First-principles data

Formula & Space group & System & Functional & Remark & Result & measured \\
\hline
Ca$_{16}$BiSi$_{7}$O$_{31}$F & Cm & - & r2SCAN, harmonic & - & ratio of upper to lower edge energy of the lowest-energy phonon gap with the r2SCAN meta-GGA (taken as 1 if gapless) 1.02; zero-point vibrational energy (ZPVE) from the r2SCAN meta-GGA 73.8 meV per atom; S$_{vib}$(298 K, r2SCAN) 1008 J/(mol K) & - \\
pyrite-type ZnS$_{2}$ & - & - & r2SCAN, harmonic & - & ratio of upper to lower edge energy of the lowest-energy phonon gap with the r2SCAN meta-GGA (taken as 1 if gapless) 1.82; zero-point vibrational energy (ZPVE) from the r2SCAN meta-GGA 39.8 meV per atom; S$_{vib}$(298 K, r2SCAN) 88.2 J/(mol K) & - \\
BaRh$_{3}$Ge$_{2}$ & Imma & - & r2SCAN, harmonic & - & ratio of upper to lower edge energy of the lowest-energy phonon gap with the r2SCAN meta-GGA (taken as 1 if gapless) 1.03; zero-point vibrational energy (ZPVE) from the r2SCAN meta-GGA 27.3 meV per atom; S$_{vib}$(298 K, r2SCAN) 218.4 J/(mol K) & - \\
AlCl3 & Fddd & - & r2SCAN, harmonic & - & ratio of upper to lower edge energy of the lowest-energy phonon gap with the r2SCAN meta-GGA (taken as 1 if gapless) 1; zero-point vibrational energy (ZPVE) from the r2SCAN meta-GGA 42.5 meV per atom; S$_{vib}$(298 K, r2SCAN) 109.2 J/(mol K) & AlCl3 (monoclinic, C2/m): standard entropy 109.3 J/(mol K) (298 K) \\
Pd2Te & Pnma & - & r2SCAN+rVV10, harmonic & - & ratio of upper to lower edge energy of the lowest-energy phonon gap with the r2SCAN meta-GGA (taken as 1 if gapless) 1; zero-point vibrational energy (ZPVE) from the r2SCAN meta-GGA 21.7 meV per atom; S$_{vib}$(298 K, r2SCAN) 127.8 J/(mol K) & - \\
Cs2Te2 & Pbam & - & r2SCAN, harmonic & - & ratio of upper to lower edge energy of the lowest-energy phonon gap with the r2SCAN meta-GGA (taken as 1 if gapless) 1.82; zero-point vibrational energy (ZPVE) from the r2SCAN meta-GGA 11.9 meV per atom; S$_{vib}$(298 K, r2SCAN) 230.4 J/(mol K) & - \\
SiC & Pa-3 & - & r2SCAN, harmonic & - & ratio of upper to lower edge energy of the lowest-energy phonon gap with the r2SCAN meta-GGA (taken as 1 if gapless) 1.17; zero-point vibrational energy (ZPVE) from the r2SCAN meta-GGA 103.5 meV per atom; S$_{vib}$(298 K, r2SCAN) 18.6 J/(mol K) & SiC (phase not stated): standard entropy 16.6 J/(mol K) (298 K) \\
Nb$_{5}$O$_{7}$ & P4/mmm & - & r2SCAN, harmonic & - & ratio of upper to lower edge energy of the lowest-energy phonon gap with the r2SCAN meta-GGA (taken as 1 if gapless) 1; zero-point vibrational energy (ZPVE) from the r2SCAN meta-GGA 63.9 meV per atom; S$_{vib}$(298 K, r2SCAN) 222 J/(mol K) & - \\
Cs$_{2}$RbH$_{3}$ & P-3m1 & element: H & r2SCAN, harmonic & - & ratio of upper to lower edge energy of the lowest-energy phonon gap with the r2SCAN meta-GGA (taken as 1 if gapless) 3.27; zero-point vibrational energy (ZPVE) from the r2SCAN meta-GGA 51.9 meV per atom; S$_{vib}$(298 K, r2SCAN) 205.2 J/(mol K); mean vibrational frequency of the hydrogen atoms calculated with r2SCAN 500 cm-1; mean force constant of H (r2SCAN) 15 N/m; one-dimensional root-mean-square displacement of hydrogen at 0 K from r2SCAN 0.1883 angstrom & - \\
BiSc$_{3}$Te$_{2}$ & Immm & - & r2SCAN+rVV10, harmonic & - & ratio of upper to lower edge energy of the lowest-energy phonon gap with the r2SCAN meta-GGA (taken as 1 if gapless) 1; zero-point vibrational energy (ZPVE) from the r2SCAN meta-GGA 24.0 meV per atom; S$_{vib}$(298 K, r2SCAN) 241.2 J/(mol K) & - \\
ZnBeSi2N4 & Pc & - & r2SCAN, harmonic & - & ratio of upper to lower edge energy of the lowest-energy phonon gap with the r2SCAN meta-GGA (taken as 1 if gapless) 1.18; zero-point vibrational energy (ZPVE) from the r2SCAN meta-GGA 103.9 meV per atom; S$_{vib}$(298 K, r2SCAN) 82.4 J/(mol K) & - \\
IrPS & Pmn21 & - & r2SCAN, harmonic & - & ratio of upper to lower edge energy of the lowest-energy phonon gap with the r2SCAN meta-GGA (taken as 1 if gapless) 1.28; zero-point vibrational energy (ZPVE) from the r2SCAN meta-GGA 56.3 meV per atom; S$_{vib}$(298 K, r2SCAN) 61.8 J/(mol K) & - \\
Ca2PtO4 & Cmmm & - & r2SCAN, harmonic & - & ratio of upper to lower edge energy of the lowest-energy phonon gap with the r2SCAN meta-GGA (taken as 1 if gapless) 1; zero-point vibrational energy (ZPVE) from the r2SCAN meta-GGA 64.3 meV per atom; S$_{vib}$(298 K, r2SCAN) 131.6 J/(mol K) & - \\
MgScAlO$_{4}$ & P2$_{1}$/m & - & r2SCAN, harmonic & - & ratio of upper to lower edge energy of the lowest-energy phonon gap with the r2SCAN meta-GGA (taken as 1 if gapless) 1; zero-point vibrational energy (ZPVE) from the r2SCAN meta-GGA 78.9 meV per atom; S$_{vib}$(298 K, r2SCAN) 100.8 J/(mol K) & - \\
NbGaAl$_{4}$ & P6$_{3}$22 & - & r2SCAN, harmonic & - & ratio of upper to lower edge energy of the lowest-energy phonon gap with the r2SCAN meta-GGA (taken as 1 if gapless) 1; zero-point vibrational energy (ZPVE) from the r2SCAN meta-GGA 38.6 meV per atom; S$_{vib}$(298 K, r2SCAN) 169.8 J/(mol K) & - \\
Mg$_{2}$HgTe$_{3}$ & Cc & - & r2SCAN, harmonic & - & ratio of upper to lower edge energy of the lowest-energy phonon gap with the r2SCAN meta-GGA (taken as 1 if gapless) 1.77; zero-point vibrational energy (ZPVE) from the r2SCAN meta-GGA 24.7 meV per atom; S$_{vib}$(298 K, r2SCAN) 259.8 J/(mol K) & - \\
Ca$_{2}$Ti$_{3}$O$_{8}$ & C2/m & element: Ti & r2SCAN, harmonic & - & ratio of upper to lower edge energy of the lowest-energy phonon gap with the r2SCAN meta-GGA (taken as 1 if gapless) 1; zero-point vibrational energy (ZPVE) from the r2SCAN meta-GGA 69.1 meV per atom; S$_{vib}$(298 K, r2SCAN) 230 J/(mol K); centroid of the Ti-projected phonon DOS calculated with r2SCAN 292 cm-1; mean force constant of Ti (r2SCAN) 339 N/m & - \\
AgIn$_{2}$AsTe$_{2}$ & I-4m2 & - & r2SCAN, harmonic & - & ratio of upper to lower edge energy of the lowest-energy phonon gap with the r2SCAN meta-GGA (taken as 1 if gapless) 1.08; zero-point vibrational energy (ZPVE) from the r2SCAN meta-GGA 21.2 meV per atom; S$_{vib}$(298 K, r2SCAN) 273.0 J/(mol K) & - \\
Sc$_{3}$AlN$_{2}$ & P6$_{3}$/mmc & element: Al & r2SCAN, harmonic & - & ratio of upper to lower edge energy of the lowest-energy phonon gap with the r2SCAN meta-GGA (taken as 1 if gapless) 1.06; zero-point vibrational energy (ZPVE) from the r2SCAN meta-GGA 60.1 meV per atom; S$_{vib}$(298 K, r2SCAN) 114.6 J/(mol K); centroid of the Al-projected phonon DOS calculated with r2SCAN 182 cm-1; mean force constant of Al (r2SCAN) 62 N/m; one-dimensional root-mean-square displacement of aluminum at 0 K from r2SCAN 0.0637 angstrom & - \\
TiV2C2 & R-3m & element: C & r2SCAN, harmonic & - & ratio of upper to lower edge energy of the lowest-energy phonon gap with the r2SCAN meta-GGA (taken as 1 if gapless) 1.34; zero-point vibrational energy (ZPVE) from the r2SCAN meta-GGA 79.5 meV per atom; S$_{vib}$(298 K, r2SCAN) 70.0 J/(mol K); centroid of the C-projected phonon DOS calculated with r2SCAN 627 cm-1; mean force constant of C (r2SCAN) 285 N/m; one-dimensional root-mean-square displacement of carbon at 0 K from r2SCAN 0.0491 angstrom & - \\
Ni$_{2}$N & P4/mmm & - & r2SCAN, harmonic & - & ratio of upper to lower edge energy of the lowest-energy phonon gap with the r2SCAN meta-GGA (taken as 1 if gapless) 1.22; zero-point vibrational energy (ZPVE) from the r2SCAN meta-GGA 56.0 meV per atom; S$_{vib}$(298 K, r2SCAN) 70.8 J/(mol K) & - \\
VS$_{2}$ & P6$_{3}$/mmc & - & r2SCAN+rVV10, harmonic & relaxed again to a volume 9% larger than its try's & ratio of upper to lower edge energy of the lowest-energy phonon gap with the r2SCAN meta-GGA (taken as 1 if gapless) 1; zero-point vibrational energy (ZPVE) from the r2SCAN meta-GGA 51.1 meV per atom; S$_{vib}$(298 K, r2SCAN) 66.0 J/(mol K) & - \\
Y4SnN3 & P63/mmc & - & r2SCAN+rVV10, harmonic & - & ratio of upper to lower edge energy of the lowest-energy phonon gap with the r2SCAN meta-GGA (taken as 1 if gapless) 1.11; zero-point vibrational energy (ZPVE) from the r2SCAN meta-GGA 48.0 meV per atom; S$_{vib}$(298 K, r2SCAN) 202.4 J/(mol K) & - \\
ZnTi$_{2}$N$_{3}$ & R3m & - & r2SCAN, harmonic & - & ratio of upper to lower edge energy of the lowest-energy phonon gap with the r2SCAN meta-GGA (taken as 1 if gapless) 1.09; zero-point vibrational energy (ZPVE) from the r2SCAN meta-GGA 66.4 meV per atom; S$_{vib}$(298 K, r2SCAN) 114.0 J/(mol K) & - \\
SrAg$_{5}$ & P6/mmm & - & r2SCAN, harmonic & - & ratio of upper to lower edge energy of the lowest-energy phonon gap with the r2SCAN meta-GGA (taken as 1 if gapless) 1; zero-point vibrational energy (ZPVE) from the r2SCAN meta-GGA 18.3 meV per atom; S$_{vib}$(298 K, r2SCAN) 276.0 J/(mol K) & - \\
Ti$_{3}$PtC & R-3c & - & r2SCAN, harmonic & - & ratio of upper to lower edge energy of the lowest-energy phonon gap with the r2SCAN meta-GGA (taken as 1 if gapless) 1.09; zero-point vibrational energy (ZPVE) from the r2SCAN meta-GGA 53.2 meV per atom; S$_{vib}$(298 K, r2SCAN) 123.5 J/(mol K) & - \\
Na2AuAs & Cmcm & - & r2SCAN, harmonic & - & ratio of upper to lower edge energy of the lowest-energy phonon gap with the r2SCAN meta-GGA (taken as 1 if gapless) 1; zero-point vibrational energy (ZPVE) from the r2SCAN meta-GGA 23.1 meV per atom; S$_{vib}$(298 K, r2SCAN) 166.0 J/(mol K) & - \\
Li3Ti3Ta5Ir8Si8 & Amm2 & - & r2SCAN, harmonic & - & ratio of upper to lower edge energy of the lowest-energy phonon gap with the r2SCAN meta-GGA (taken as 1 if gapless) 1.19; zero-point vibrational energy (ZPVE) from the r2SCAN meta-GGA 45.2 meV per atom; S$_{vib}$(298 K, r2SCAN) 691 J/(mol K) & - \\
Pd4Ge & P-1 & - & r2SCAN, harmonic & - & ratio of upper to lower edge energy of the lowest-energy phonon gap with the r2SCAN meta-GGA (taken as 1 if gapless) 1; zero-point vibrational energy (ZPVE) from the r2SCAN meta-GGA 25.4 meV per atom; S$_{vib}$(298 K, r2SCAN) 192.0 J/(mol K) & - \\
HoAsSe & Pnma & - & r2SCAN, harmonic & - & ratio of upper to lower edge energy of the lowest-energy phonon gap with the r2SCAN meta-GGA (taken as 1 if gapless) 1; zero-point vibrational energy (ZPVE) from the r2SCAN meta-GGA 25.3 meV per atom; S$_{vib}$(298 K, r2SCAN) 111.9 J/(mol K) & - \\
ScGa$_{2}$RhO$_{6}$ & P-3m1 & - & r2SCAN, harmonic & - & ratio of upper to lower edge energy of the lowest-energy phonon gap with the r2SCAN meta-GGA (taken as 1 if gapless) 1; zero-point vibrational energy (ZPVE) from the r2SCAN meta-GGA 72.8 meV per atom; S$_{vib}$(298 K, r2SCAN) 163 J/(mol K) & - \\
Sc3HfN4 & Pm-3m & - & r2SCAN, harmonic & - & ratio of upper to lower edge energy of the lowest-energy phonon gap with the r2SCAN meta-GGA (taken as 1 if gapless) 1.26; zero-point vibrational energy (ZPVE) from the r2SCAN meta-GGA 70.0 meV per atom; S$_{vib}$(298 K, r2SCAN) 128.0 J/(mol K) & - \\